First-principles data

With DFT-r2SCAN, we obtain for tetragonal B2Ca2InIr5 (space group P4/mbm) a unscreened plasma energy of free electrons of 4.38 eV, a least unscreened plasma energy over polarisations of 4.11 eV, a lowest plasmon of 13.48 eV, a sunlight absorbed by an opaque piece of 48 %, a daylight through a 10 nm film of 28 % and a width of hyperbolic range of 0.00 eV.
With r2SCAN+rVV10, we obtain for tetragonal barium hydride chloride (space group P4/nmm) a magnetic moment of 0.0 μB per atom.
Calculations on Y2Te3 (space group C2/m) with r2SCAN+rVV10 yield a rms displacement at 298 K (Y, a) of 0.100 Å, a rms displacement at 298 K (Y, b) of 0.101 Å, a rms displacement at 298 K (Y, c) of 0.108 Å, a rms displacement at 298 K (Te, a) of 0.104 Å, a rms displacement at 298 K (Te, b) of 0.104 Å and a rms displacement at 298 K (Te, c) of 0.104 Å.
With DD-r2SCANH, we obtain for monoclinic Al2InSe3 (space group C2/m) (on the lattice of InAl2Te3) a calculated band gap of 2.3 eV.
With HSE06+SOC, we obtain for a ZnS0.0625Se0.9375/Hg0.5625Zn0.4375S heterostructure (substrate: ZnSe(001)) an electron barrier from the first layer into the second of -1.151 eV, a hole barrier from the first layer into the second of 0.207 eV, a calculated first layer's gap of 2.345 eV and a calculated second layer's gap of 1.400 eV.
With DFT-r2SCAN, we obtain for Gd2Ag2SeS3 (space group Cm) a formation energy of -1.5 eV per atom.
Calculations on rhombohedral BaC2O6Zn (space group R3) with r2SCAN+rVV10 yield a magnetic moment of 0.0 μB per atom.
With DFT-r2SCAN, we obtain for orthorhombic Cd3HgO4 (space group Pmn21) (remark: without LO-TO splitting) a highest zone-center phonon of 470 cm⁻¹.
Calculations on rhombohedral Ag3F12LiRb2 (space group R-3) with DFT-r2SCAN yield an energy above hull of 0.0 meV/atom, a cohesive energy of 3.15 eV/atom and a density of 4.40 g/cm³.
With DFT-r2SCAN, we obtain for tetragonal AgCd2InS4 (space group I-42m) a lowest optical phonon at the zone centre (negative if imaginary) of 42.08 cm⁻¹.
With DFT-r2SCAN, we obtain for orthorhombic Au4InZr (space group Cmmm) a unscreened plasma energy of free electrons of 4.05 eV, a least unscreened plasma energy over polarisations of 3.56 eV, a lowest plasmon of 11.54 eV, a sunlight absorbed by an opaque piece of 44 %, a daylight through a 10 nm film of 17 % and a width of hyperbolic range of 0.00 eV.
Calculations on the 121Sb Mössbauer spectrum of Ni2CoSb (space group P4/mmm) with DFT-r2SCAN yield an isomer shift against InSb (Sb) of 3.12 mm/s, a quadrupole coupling (Sb) of -0.75 mm/s, a field gradient Vzz (Sb) of 1.72 ×10²¹ V/m² and a field gradient's asymmetry (Sb) of 0.00.
With r2SCAN+SOC, we obtain for hole transport in hexagonal H6InNO6P2 (space group P63mc) a highest power factor over relaxation time (300 K) of 8.2 ×10¹⁰ W/(m K² s), a highest power factor over relaxation time (600 K) of 14 ×10¹⁰ W/(m K² s) and a highest power factor over relaxation time (900 K) of 16 ×10¹⁰ W/(m K² s).
With DFT-r2SCAN, we obtain for tetragonal Al5Co4Mn (space group P4/mmm) (remark: doubtful) a magnetic moment of 0.2 μB per atom.
Calculations on a Ge/Si0.5625Ge0.4375 heterostructure (substrate: Ge(001)) with HSE06+SOC yield an electron barrier from the first layer into the second of -0.395 eV, a hole barrier from the first layer into the second of 0.319 eV, a calculated first layer's gap of 0.716 eV and a calculated second layer's gap of 0.640 eV.
With DFT-r2SCAN, we obtain for MgSiO3 (space group Pbcn) an energy above hull of 6 meV/atom, a cohesive energy of 6.04 eV/atom and a density of 3.10 g/cm³. Experimentally, MgSiO3 (Pbcn) has a density of 3.1 g/cm³ (protoenstatite, theoretical density).
Calculations on a film, in (100) orientation, of Co5Cr (about 7 Å thick ({110} on the underlying cubic axes)) with DFT-r2SCAN (remark: doubtful) yield a density of states within about 0.2 eV of the Fermi level of 1.033 states/eV per atom, a spin polarisation near the Fermi level of -55.95 % and a largest spin moment on one atom of 2.750 μB.
Calculations on rhombohedral Ba3F3Se (space group R-3) (at 300 K) with r2SCAN+rVV10 yield a frequency below which heat is carried in 100 nm grains (50%) of 41 cm-1 and a frequency below which heat is carried in 100 nm grains (90%) of 85 cm-1.
Calculations on orthorhombic Al3Ga2Zn3 (space group Cmcm) with DFT-r2SCAN yield a nearest neighbours (Zn–Zn) of 2.61 Å, a nearest neighbours (Zn–Al) of 2.68 Å and a nearest neighbours (Ga–Al) of 2.72 Å.
With DFT-r2SCAN, we obtain for monoclinic CoPdTi (space group C2/m) (remark: metallic, and in good metals electrons carry most of the heat) a bulk over shear modulus of 2.67, a longitudinal sound speed of 5.47 km/s, a transverse sound speed of 2.73 km/s, a mean sound speed of 3.06 km/s, a Debye temperature of 379 K and a minimum lattice thermal conductivity of 1.1 W/(m K).
Calculations on orthorhombic BaEr2O5Zn (space group Pnma) with DFT-r2SCAN yield a hydrostatic bulk modulus of 145 GPa.
With DFT-r2SCAN, we obtain for hexagonal AgIn3Ir2Y3 (space group P-62m) an elastic constant (C11) of 147 GPa, an elastic constant (C12) of 80.9 GPa, an elastic constant (C13) of 87.2 GPa, an elastic constant (C33) of 122 GPa and an elastic constant (C44) of 57.1 GPa.
Calculations on tetragonal MoNd2O6 (space group I41/acd) with DFT-r2SCAN (remark: 4f levels left out) yield a gap slope with pressure of -47.0 meV/GPa, a calculated gap slope with log volume of 5.31 eV, a calculated least direct gap slope with log volume of 4.85 eV and a hydrostatic bulk modulus of 113 GPa.
With r2SCAN+rVV10, we obtain for tetragonal Bi2LaRh (space group I4/mmm) a calculated band gap of 0.0 eV.